Simulation summary

At the r²SCAN level, YMgPt₂ in P4/mmm shows a field gradient Vzz (Mg) of 0.50 ×10²¹ V/m², a field gradient's asymmetry (Mg) of 0.00, a quadrupole coupling size (Mg) of 2.42 MHz and a highest NQR line (Mg) of 0.726 MHz. At the r²SCAN level, Sr₂RhAu in Amm2 shows a field gradient Vzz (Rh) of 2.97 ×10²¹ V/m². At the r²SCAN level, KTm₂Cu₃Se₅ in Cmcm shows a field gradient Vzz (K) of 1.02 ×10²¹ V/m², a field gradient's asymmetry (K) of 0.67, a quadrupole coupling size (K) of 1.48 MHz and a highest NQR line (K) of 0.794 MHz. According to r²SCAN, La4MgZn5 in P4/mmm has a field gradient Vzz (Mg) of -0.85 ×10²¹ V/m², a field gradient's asymmetry (Mg) of 0.00, a quadrupole coupling size (Mg) of 4.10 MHz and a highest NQR line (Mg) of 1.23 MHz. At the r²SCAN level, BaIrCuGa2 in P4/mmm shows a field gradient Vzz (Ba) of 3.43 ×10²¹ V/m², a field gradient's asymmetry (Ba) of 0.00, a quadrupole coupling size (Ba) of 19.6 MHz, a highest NQR line (Ba) of 9.80 MHz, a field gradient Vzz (Cu) of -12.6 ×10²¹ V/m² and a field gradient's asymmetry (Cu) of 0.00. According to r²SCAN, SrRuO₄Cl in P1̄ has a field gradient Vzz (Sr) of -2.20 ×10²¹ V/m², a field gradient's asymmetry (Sr) of 0.55, a quadrupole coupling size (Sr) of 16.2 MHz, a highest NQR line (Sr) of 2.64 MHz, a field gradient Vzz (Ru) of -12.0 ×10²¹ V/m² and a field gradient's asymmetry (Ru) of 0.36. According to r²SCAN, Fe₄RhIr in C2/m has a field gradient Vzz (Rh) of 1.35 ×10²¹ V/m². At the r²SCAN+rVV10 level, MnCrTe₄ in P2/m shows a field gradient Vzz (Mn) of 0.51 ×10²¹ V/m², a field gradient's asymmetry (Mn) of 0.96, a quadrupole coupling size (Mn) of 4.10 MHz, a highest NQR line (Mn) of 1.09 MHz, a field gradient Vzz (Cr) of 0.46 ×10²¹ V/m² and a field gradient's asymmetry (Cr) of 0.08.